| formula | functional | remark | result |
|---|---|---|---|
| ZnSnAs2(110) [I-42d] grown on CdSnAs2(110) [I-42d] | r2SCAN+rVV10 | - | work of separation per unit interface area 1.47 J/m^2; minimum film–substrate interatomic distance 2.47 Å; interface dipole barrier 0.08 eV |
| NdTe(100) [Fm-3m] grown on La2SiO5(010) [P2_1/c] | r2SCAN+rVV10 | this method failed a lab check: work of separation | work of separation per unit area 0.68 J/m^2 |
| P6222 NbSi2(0001) on P6/mmm YGa2(11-20) | r2SCAN+rVV10 | - | work of separation per unit area 2.95 J/m^2; shortest distance across the interface 2.48 Å; work function of NbSi2 minus that of YGa2 -0.14 eV |
| TaO2(110) [P4_2/mnm] grown on Ge(100) [Fd-3m] | r2SCAN+rVV10 | this method failed a lab check: work of separation | work of separation per unit area 1.24 J/m^2 |
| Co(110) [Fm-3m] grown on LaYO3(001) [Pnma] | r2SCAN+rVV10 | this method failed a lab check: work of separation | work of separation per unit area 2.25 J/m^2 |
| MoSe2(0001) [P6_3/mmc] grown on Ba3As2O8(0001) [R-3m] | r2SCAN+rVV10 | - | work of separation per unit area 0.324 J/m^2; shortest distance across the interface 3.60 Å; potential step due to the interface dipole 0.359 eV |
| CdTe(110) [F-43m] grown on CuGaSe2(110) [I-42d] | r2SCAN+rVV10 | - | work of separation per unit area 0.29 J/m^2; shortest distance across the interface 2.69 Å; potential step due to the interface dipole -0.42 eV |
| TiN(100) [Fm-3m] grown on Zr(10-10) [P6_3/mmc] | r2SCAN+rVV10 | - | work of separation per unit area 2.95 J/m^2; shortest distance across the interface 2.19 Å; work function of TiN minus that of Zr -0.95 eV |